DFT results

Q: What does r2SCAN shifted to the HSE06 gap give for CsAmMo2O8 [Pccm, #49]?
A: The na(589 nm) is 1.97, the refractive index at 589 nm for light polarized along b is 1.93 and the index of refraction for c-polarized light (589 nm) is 1.93.

Q: What does r²SCAN give for Cs2KMn(CN)6 [P21/c, #14]?
A: The paramagnetic Curie–Weiss temperature is 0.49 K.

Q: What does r²SCAN give for Ca replacing Mg in ordered Mg0.5Hg0.5O [R-3m, #166] (1 out of 13)?
A: The substitutional energy is -0.6 eV.

Q: What does HSE give for Li2AgCrCl6 [R3, #146]?
A: The calculated Eg^dir is 3.25 eV.

Q: What does r²SCAN give for Ti3Si [Cmcm]?
A: The N_3d(EF) of Ti in states/(eV·Ti atom) is 0.52 and the N_3p(EF) of Si in states/(eV·Si atom) is 0.075.

Q: What does r2SCAN+rVV10 give for CsRb2Ge2Cl7 [C2/m, #12]?
A: The energy above the hull (EAH) is 22 meV atom⁻¹, the crystal binding energy relative to isolated atoms is 3.32 eV per atom and the density is 3.12 g/cm^3.

Task: estimate the GGA-PBEsol result for Hf4SiC2As [P-6m2, #187].
Answer: wavenumber of the lowest-lying optical phonon at the Brillouin zone centre (negative if imaginary) 71.03 cm^-1, phonon-limited basal-plane resistivity at 300 K 19.80 μΩ-cm, c-axis electron-phonon resistivity at 300 K 46.83 μΩ-cm, electron-phonon coupling strength λ 0.264 and electron MFP at 300 K 9.397 nm

Task: estimate the r²SCAN result for Cu8AuAl2 [C2/m].
Answer: Vzz(Al) -0.40 ×10²¹ V/m², quadrupole asymmetry parameter for aluminum 0.18, magnitude of the Al quadrupole coupling constant 1.43 MHz and highest zero-field quadrupole resonance frequency of the Al nuclei 0.426 MHz

Task: estimate the r2SCAN+rVV10 shifted to the HSE06 gap result for CsNaSiS3 [P-1, #2].
Answer: direct-transition absorption onset at α = 1 × 10⁴ cm⁻¹ 4.36 eV, calculated excess of the optical onset over the energy gap 0.15 eV, direct-transition absorption onset at α = 10 × 10⁴ cm⁻¹ 4.97 eV, direct absorption coefficient at 589 nm 0.00 per μm and theoretical maximum power conversion efficiency of a 0.5 μm thick solar cell from direct absorption 0.0 %

Q: What does r²SCAN give for LaFe2Al9 [I41/amd, #141]?
A: The C11 is 187 GPa, the C12 is 45.3 GPa, the C13 is 41.3 GPa, the C33 is 157 GPa, the C44 is 52.2 GPa and the C66 is 69.8 GPa.

Task: estimate the HSE06 + spin-orbit coupling result for LaPdBi [F-43m].
Answer: thermoelectric power of the undoped crystal at 300 K 117 μV/K, thermoelectric power of the undoped crystal at 600 K 24 μV/K and thermoelectric power of the undoped crystal at 900 K -8 μV/K

Q: What does SevenNet-0 (machine-learned potential) give for SnZn2F6 [P-62m, #189]?
A: The ΔHf is -2.2 eV per atom.

Task: estimate the r2SCAN+rVV10 result for calcium hydride (001) [Pnma] on a cesium bromide (110) [Pm-3m] substrate, lattice match 2.
Answer: work of separation 0.737 J m⁻², smallest cross-interface atomic separation 2.85 Å and interface dipole potential 0.474 eV

Task: estimate the r²SCAN result for ZrCu4Zn [F-43m].
Answer: phonon energy ħω below which 50% of the resistivity ρ(77 K) arises 14 meV

Task: estimate the r²SCAN result for Y2Au4Al [R-3m, #166].
Answer: Fermi-level density of states g(EF) in the presence of SOC 0.43 per eV per atom

Q: What does r²SCAN give for Hf3Fe2Pd2As4 [Pm]?
A: The n(Hf 5d) per atom summed over filled states is 3.1, the hafnium 5d band centre (filled states only, Fermi level at zero) is -3.24 eV, the n(Fe 3d) per atom summed over filled states is 6.8, the iron 3d band centre (filled states only, Fermi level at zero) is -2.75 eV, the n(Pd 4d) per atom summed over filled states is 9.2 and the palladium 4d band centre (filled states only, Fermi level at zero) is -3.78 eV.

Task: estimate the r²SCAN result for LaRh3Ge2 [P6/mmm, #191].
Answer: N_5d(EF) of La in states/(eV·La atom) 0.30, N_4f(EF) of La in states/(eV·La atom) 0.030, N_4d(EF) of Rh in states/(eV·Rh atom) 0.20, N_4s(EF) of Ge in states/(eV·Ge atom) 0.033 and N_4p(EF) of Ge in states/(eV·Ge atom) 0.18

Task: estimate the r²SCAN result for Mg3Pt3Al [Cmmm, #65].
Answer: real part of the relative permittivity at 633 nm -9.6 and absorptive part ε2 of the complex permittivity for 633 nm light 10

Task: estimate the GGA-PBEsol result for Al4PAsSb2 [I-42m, #121] (remark: doubtful).
Answer: εs 13

Task: estimate the r²SCAN result for CuCoSiS4 [Imma, #74].
Answer: C11 214 GPa, C12 51.0 GPa, C13 83.2 GPa, C22 218 GPa, C23 78.3 GPa and C33 190 GPa

Task: estimate the PET-MAD-S 1.6 (machine-learned potential) result for the (100) facet of Hg5S2Se2Te [I-4m2, #119] (6.5 Å thick layer).
Answer: specific surface energy 0.2 J m⁻²

Task: estimate the r²SCAN result for Y3TiO6 [R3, #146].
Answer: magnetic moment per atom 0.1 μ_B/atom

Q: What does r2SCAN+rVV10 give for La4Ni4Bi3Sb5 [P-4m2]?
A: The Fermi-level density of states g(EF) in the presence of SOC is 0.60 per eV per atom.

Q: What does r2SCAN+rVV10 give for IrS4 [P21/c, #14]?
A: The phonon free energy at 50 K is 47 meV atom⁻¹, the phonon free energy at 100 K is 45 meV atom⁻¹, the phonon free energy at 200 K is 32 meV atom⁻¹, the phonon free energy at 298 K is 10 meV atom⁻¹, the phonon free energy at 600 K is -97 meV atom⁻¹ and the phonon free energy at 1000 K is -296 meV atom⁻¹.

Task: estimate the HISS result for Cu2HgSnTeSe3 [Cm, #8].
Answer: directional harmonic mean hole mass ⟨1/mh*⟩⁻¹ 0.205 m0 and mixing enthalpy with respect to I-42m Cu2HgSnTe4 and I-42m Cu2HgSnSe4 9.698 meV atom⁻¹

Task: estimate the r²SCAN result for LiSr2AgP2 [Amm2, #38].
Answer: effective mass of electrons 0.34 m0

Q: What does GGA-PBEsol give for Ta4NiCo [I422] (+1.5% uniaxial strain along [001])?
A: The volume per atom is 15 A^3/atom.

Task: estimate the r²SCAN result for Ir9Te2 [P-31m, #162] (ISPIN = 1).
Answer: density 13.56 g/cm^3, crystal binding energy relative to isolated atoms 6.11 eV per atom and density of states at the Fermi energy 0.596 per eV per atom

Task: estimate the r²SCAN result for the (0001) surface of HgHf2Zr2N3 [P63/mmc].
Answer: workfunction 4.0 eV

Task: estimate the r2SCAN+rVV10 result for a neutral missing Se atom in sudovikovite (platinum(IV) selenide) (Se-rich regime).
Answer: E_f 2.1 eV

Task: estimate the r2SCAN+rVV10 with HSE06 band edges result for interstitial Ti in TiS2 [R-3m] (remark: further charges may be stable).
Answer: (4+/3+) thermodynamic transition level above the valence band edge 0.59 eV, (4+/3+) thermodynamic transition level below the conduction band edge 0.06 eV, (3+/2+) thermodynamic transition level above the valence band edge 0.62 eV, (3+/2+) thermodynamic transition level below the conduction band edge 0.04 eV, (2+/+) thermodynamic transition level above the valence band edge 0.64 eV and (2+/+) thermodynamic transition level below the conduction band edge 0.02 eV

Task: estimate the r²SCAN result for Nd3BiO6 [Ia-3] (remark: with spin-orbit coupling).
Answer: energy above the lowest-energy combination of other phases 52 meV atom⁻¹